First-principles data

* Hf6FeTe2 (P-62m): r2SCAN magnetisation 0.038 T, spin polarisation at Fermi level -8 %
* Cu4Hg2SiGeS8 (Pm, monoclinic), +0.5% uniaxial strain along [100]: HSE06 lowest optical phonon at the zone centre (negative if imaginary) 36.51 cm⁻¹
* CsYCdS3 (Cmcm, orthorhombic): r²SCAN+rVV10 shifted to the HSE06 gap refractive index at 589 nm (along a) 2.28, refractive index at 589 nm (along b) 2.19, refractive index at 589 nm (along c) 2.31
* ScTa2Ru3 (P4/mmm, tetragonal): PET-OMAD-S (machine-learned potential) lowest optical phonon at the zone centre (negative if imaginary) 79.36 cm⁻¹
* rhombohedral Bi (R-3m, rhombohedral): r²SCAN+rVV10 mean linear thermal expansion at 300 K in the full quasi-harmonic approximation by r2SCAN 14.3 10⁻⁶/K, share of the positive part of the expansion at 300 K that modes with a negative Grüneisen parameter cancel, by r2SCAN 5 %, adiabatic warming under pressure at 300 K by r2SCAN with dispersion forces 9.64 K/GPa [lab value: linear thermal expansion coefficient = 13.3 10⁻⁶/K]
* CdAlBiTe (R3m, rhombohedral): r²SCAN+rVV10 density 5.98 g/cm³, energy above competing phases 12 meV/atom, cohesive energy 2.78 eV/atom
* TcI2F2 (Immm, orthorhombic): HSE06 calculated band gap 1.6 eV
* Ba3SrTa2O9 (P-3m1), (0001) surface, ending in half a plane of Sr over Ba: r2SCAN tensile surface stress averaged over directions 0.7 N/m
* BiNiB3O7 (Aem2, orthorhombic): r²SCAN+U distance to the next valence band of its spin 0.00 eV
* β-(AlxGa1−x)2O3 (x = 0.125)/β-(AlxGa1−x)2O3 (x = 0.625) heterojunction, (010) orientation, at the in-plane lattice constant of β-Ga2O3: a dielectric-dependent hybrid+SOC electron barrier from the first layer into the second 1.016 eV, calculated first layer's gap 5.240 eV, calculated second layer's gap 6.367 eV
* Ag2F3 (R-3c, rhombohedral): r2SCAN reflectance (450 nm) 3 %, reflectance (550 nm) 2 %, reflectance (633 nm) 11 %, reflectance (650 nm) 12 %
* InSe (Pnnm, orthorhombic): HSE06 net magnetic moment 0.0 μB per atom